Calculated properties

monoclinic CsCeCl5 in C2/c by r2SCAN+rVV10 => unit cell volume 890.4 Å³, number of formula units Z 4, volume per atom 31.80 Å³
rhombohedral Pb2SeTe in R3m by r²SCAN => unit cell volume (hexagonal axes) 1005 Å³, number of formula units Z 6
monoclinic Bi3InSeTe5 in Cm by GFN1-xTB (tight binding) => unit cell volume (Z = 2) 593.9 Å³, volume per atom 29.69 Å³
GaP in P63/mmc by GGA-PBE => unit cell volume (4 atoms) 69.42 Å³
Ga5ScN6 in C2/m by HSE06 => unit cell volume (24 atoms) 233.4 Å³
CuNbS3 in P21/m by r2SCAN+rVV10 => unit cell volume (Z = 2) 194.1 Å³
bixbyite Al2O3 in Ia-3 by GGA-PBEsol => unit cell volume (Z = 16) 707.5 Å³
monoclinic Ag2In2GeSe6 in Cc by r2SCAN+rVV10 => unit cell volume (Z = 4) 1150 Å³
TaW5TcO21 in P1 by r²SCAN => unit cell volume 394.0 Å³, number of atoms in the cell 28
Be5SSe4 in R3m by r²SCAN => unit cell volume (hexagonal axes) 498.9 Å³, number of atoms in the cell 30
B3N2As in P-6m2 by LDA => unit cell volume 141.6 Å³, number of formula units Z 2
trigonal CsCu2NiCl8 in P-3 by r2SCAN+U+rVV10 => unit cell volume (12 atoms) 287.6 Å³, volume per atom 23.97 Å³